compound  symmetry  functional  result
FeSb  Pmma  r2SCAN+rVV10  total DOS at the Fermi energy calculated with SOC 0.47 per eV per atom
PuRb₂F₆  P3̄m1  DFT (r2SCAN)  distance between the nearest plutonium and fluorine atoms 2.16 Å; distance between the nearest rubidium and fluorine atoms 2.87 Å
BiScCr2O6  R3  r2SCAN+U  Pugh's ratio B/G 2.03; speed of longitudinal sound waves 6.55 km/s; shear wave velocity 3.57 km/s; average speed of sound 3.98 km/s; T_Debye 529 K; minimum phonon thermal conductivity 1.5 W/m-K
URaSi₂O₈  Cmcm  DFT (r2SCAN)  distance between the nearest silicon and oxygen atoms 1.60 Å; distance between the nearest uranium and oxygen atoms 1.81 Å; distance between the nearest radium and oxygen atoms 2.97 Å